| Crystal | Space group | Method | Remark | Transition-state energy for splitting N2 in r2SCAN [eV] |
|---|---|---|---|---|
| TmZrGa$_{4}$(001) surface | No. 119 | r2SCAN | on the Tm side of (001), next to Tm, at a higher saddle than the lowest, with the bond at 1.22 Å | -0.16 |